With DFT (r2SCAN), we obtain for PdAl4Si in R-3m a bulk modulus of 99 GPa.